First-principles data

| crystal | symmetry | case | functional | net magnetic moment μ [μB per atom] |
|---|---|---|---|---|
| Li8Ag24Po5 | #147 | - | DFT (r2SCAN) | 0.00 |
| TlNiIrCl6 | #149 | - | r2SCAN+U+rVV10 | 0.00 |
| MnHfF6 | R-3 | (10-10) surface, 6.7 Å film | PBEsol+U | 0.62 |
| HfTiMoCo | #216 | - | DFT (r2SCAN) | 0.00 |